Computed values

We ran r²SCAN on KCu$_2$TaS$_4$ (Ama2, No. 40) and found that its magnetic moment is 0.00 μB/formula unit.
When FeCoNi$_2$ (Pmmm, No. 47) is calculated with GGA-PBEsol (remark: another spin order may be lower), the magnetic moment is 2.86 μB/formula unit.
When Ag$_{16}$Cu$_8$PdO$_4$(PO$_4$)$_7$ (P1, No. 1) is calculated with r²SCAN (remark: the magnetic order is undecided), the magnetic moment is 1.00 μB/formula unit.
When GaTi$_2$TaO$_8$ (Pmmm, No. 47) is calculated with r²SCAN, the magnetic moment is 0.00 μB/formula unit.
When Ir$_2$O$_3$F (P2$_1$, No. 4) is calculated with r²SCAN, the magnetic moment is 0.63 μB/formula unit.
When Cu$_3$GaSe$_4$ (Pmn2$_1$, No. 31) is calculated with r²SCAN, the magnetic moment is 0.00 μB/formula unit.
When RuPt4NiAl4 (Amm2) is calculated with GGA-PBEsol, the magnetic moment is 0.22 μB/formula unit.
We ran GGA-PBEsol on Cu$_5$Co$_3$PtNi (P4mm, No. 99) (remark: doubtful; another spin order may be lower) and found that its magnetic moment is 5.34 μB/formula unit.
We ran PBE+U on AgFe5O8 (Pmna) (remark: another spin order may be lower) and found that its magnetic moment is 5.00 μB/formula unit.
When Mg2ZnCrN4 (I-42m) is calculated with r2SCAN+rVV10, the magnetic moment is 0.00 μB/formula unit.
When SrMgTaN3 (Cc) is calculated with r²SCAN, the magnetic moment is 0.00 μB/formula unit.
When C30H34Co2N4O8 (P-1) is calculated with r2SCAN+rVV10, the magnetic moment is 3.00 μB/formula unit.